- cubic In3AlP4 (331) [P-43m]: r2SCAN+rVV10 (remark: may be polar) surface energy per unit area 1.12 J/m2